Computed values

According to DFT (PBE), ZrIr3B2 (space group P6/mmm) has a conventional cell volume of 78.63 Å³ and a number of atoms in the cell of 6. According to DFT (LDA), ZrWMo2Se2Te6 (space group Pm) has a conventional cell volume (12 atoms) of 290.1 Å³. At the SevenNet-l3i5 (machine-learned potential) level, Ga2AlAs3 (space group Cmc21) shows a conventional cell volume (Z = 4) of 570.6 Å³. At the PET-OMat-S (machine-learned potential) level, HfZrS4 (space group Pc) shows a conventional cell volume of 241.1 Å³ and a number of formula units Z of 2. At the DFT (PBEsol) level, BaLa2Cu (space group P4mm) shows a conventional cell volume of 127.5 Å³, a number of formula units Z of 1 and a volume per atom of 31.88 Å³. According to DFT (r2SCAN), Zr3HfTi2GeSi2 (space group Amm2) has a conventional cell volume of 330.2 Å³ and a number of atoms in the cell of 18. According to GAM, In5AlP4Sb2 (space group P3m1) has a conventional cell volume of 347.1 Å³, a number of formula units Z of 1 and a volume per atom of 28.93 Å³. At the DFT (PBEsol) level, C14 ZrAl2 (space group P63/mmc) shows a conventional cell volume of 207.8 Å³ and a number of atoms in the cell of 12.